Simulation summary

| formula | symmetry | system | theory | remark | result |
|---|---|---|---|---|---|
| a-Ga–Ge–Sb–Te (17 at.% Ga, 6 at.% Ge, 27 at.% Sb and 50 at.% Te) | - | - | r2SCAN+rVV10 | a learned potential made the glass | cv (harmonic, 100 K) 0.176 J g⁻¹ K⁻¹; cv (harmonic, 150 K) 0.198 J g⁻¹ K⁻¹; cv (harmonic, 200 K) 0.207 J g⁻¹ K⁻¹; cv (harmonic, 250 K) 0.212 J g⁻¹ K⁻¹; cv (harmonic, 300 K) 0.215 J g⁻¹ K⁻¹; cv (harmonic, 400 K) 0.217 J g⁻¹ K⁻¹ |
| CaMgSn | No. 189 | - | DFT (r2SCAN) | - | Pugh's ratio B/G 1.19; P-wave velocity VP 4.99 km/s; transverse speed of sound 3.14 km/s; average sound velocity 3.46 km/s; Debye temperature (ΘD) 344 K; minimum lattice thermal conductivity κ_min 0.70 W/mK |
| Ti₃S₄Te₂ | No. 156 | - | MACE-MPA-0 (machine-learned potential) | doubtful: it includes the strain energy of another functional's geometry | ΔEf -1.10 eV/atom |
| CuCd | No. 62 | lattice fixed to that of PdCd | hybrid DFT (HSE06) | - | softest optical mode frequency at q = 0 (negative if unstable) 47.29 1/cm |
| K3Al2As3 | P21/m | As vacancy, site 2e at 0.67 0.25 0.26 | r2SCAN+rVV10 with HSE06 band edges | - | N_unpaired (q = +1) 0.00; N_unpaired (q = 0) 1; N_unpaired (q = -1) 0.00; N_unpaired (q = -2) 1 |
| ScNbO₄ | No. 15 | - | DFT (PBEsol) | - | static relative permittivity 31.0 |
| Td-NbIrTe₄ | - | - | r2SCAN+rVV10 | - | ΔEf -0.47 eV/atom |
| BaPdZnAs₂ | No. 119 | - | SevenNet-l3i5 (machine-learned potential) | - | ΔEf -0.70 eV/atom |
| amorphous SiO2/largely crystalline HfO2 with an oxide layer of 50% In and 50% Zr | - | - | r2SCAN with HSE06's opening | a learned potential made the glass | theoretical band gap of the slab 4.316 eV |
| CaCu5-type ThNi₅ | - | - | DFT (r2SCAN) | - | bare plasma frequency ωpl 3.69 eV; RMS Fermi velocity 3.00 ×10⁵ m/s; ρ0 × λ 12.2 ×10⁻¹⁶ Ω m²; ħω_p,min 3.44 eV; maximum plasma frequency 4.15 eV; resistivity scaling figure of merit ρλ for the best axis 9.55 ×10⁻¹⁶ Ω m² |
| hafnon (HfSiO₄) | - | N–vacancy defect pair (N_O–V_O) | hybrid DFT (HSE06) | the host may rearrange around N_O–v_O(+7); N_O–v_O(+7) may not be converged; the host may rearrange around N_O–v_O(+6); N_O–v_O(+6) may not be converged | ε(+7/+6) − Ev 0.24 eV; Ec − ε(+7/+6) 7.01 eV |
| ordered Sn₀.₁₂₅Si₀.₈₇₅ | No. 25 | lattice fixed to that of GeSi₇ | DFT (LDA) | doubtful: the gap is so narrow that the bands may be crossed or inverted | theoretical band-gap energy 0.05 eV |
| CaCdO₂ | No. 166 | - | DFT (r2SCAN) | - | elastic stiffness constant C13 86.34 GPa; elastic stiffness constant C33 203.6 GPa; elastic stiffness constant C44 54.42 GPa; νH 0.301; isotropic aggregate VP 6.091 km/s; transverse wave speed cT in a polycrystalline solid 3.249 km/s |
| YScO2(O2) | Cm | - | DFT (r2SCAN) | - | modulus of elasticity in shear 74.7 GPa; Young's modulus 196 GPa; Poisson's coefficient ν 0.31; volumetric mass density 4.67 g/cm^3; bulk modulus under hydrostatic loading 171 GPa; A^U 0.85 |
| ordered Mg₀.₅Zn₀.₅Se | No. 8 | Se-site vacancy (V_Se), crystallographic site 2a located at 0.93, 0, 0.32 | DD-RSH-CAM | - | ε(+2/0) − Ev 2.25 eV; Ec − ε(+2/0) 1.52 eV; ε(0/-1) − Ev 3.38 eV; Ec − ε(0/-1) 0.40 eV; ε(-1/-2) − Ev 3.50 eV; Ec − ε(-1/-2) 0.28 eV |
| BeCo₂O₄ | No. 62 | - | r2SCAN+U | - | modulus of elasticity in shear 155 GPa; Young's modulus 386 GPa |
| AgMg₈Cd₇Te₁₆ | No. 1 | (110) facet | DFT (r2SCAN) | - | surface energy σ 0.28 J/m^2 |
| CrB₃ | No. 166 | - | DFT (r2SCAN) | - | softest optical mode frequency at q = 0 (negative if unstable) 292.4 1/cm |
| In2AsAlSb4 | Pm | - | r2SCAN+SOC | - | density of states within about 0.2 eV of the Fermi energy 0.051 states/eV per atom |
| SrCaTeSe | R3m | Te vacancy | r2SCAN+rVV10 with HSE06 band edges | further charges may be stable | N_unpaired (q = +2) 0.00; N_unpaired (q = +1) 1; N_unpaired (q = 0) 0.00 |
| ZrIrAuIn | No. 216 | - | optB88-vdW | - | softest optical mode frequency at q = 0 (negative if unstable) 60.74 1/cm |
| ZnAl₂S₄ | No. 82 | (110) facet, terminated by a half-occupied layer of AlS₂, with ZnAlS₂ beneath, from the bulk band edges | hybrid DFT (HSE06) | - | E_vac − E_CBM 3.69 eV |
| Mn6Fe2Co | P21/m | - | DFT (r2SCAN) | - | density of states at the Fermi level 0.50 per eV per atom |
| Sn₂Si₅ | No. 12 | (100) facet, 16.4 Å layer with hydrogen surface passivation | hybrid DFT (HSE06) | - | theoretical band-gap energy 0.87 eV |